Computed values

* InCuNi2 (P4/mmm, tetragonal): MACE-MPA-0 (machine-learned potential) unit cell volume (Z = 1) 53.65 Å³
* CaAsP2 (P-1, triclinic): r²SCAN unit cell volume (8 atoms) 170.3 Å³, volume per atom 21.29 Å³
* B2 ZnSc: r²SCAN unit cell volume (Z = 1) 36.96 Å³, volume per atom 18.48 Å³
* Pd3TiSi3 (Immm, orthorhombic): r²SCAN unit cell volume 409.4 Å³, number of atoms in the cell 28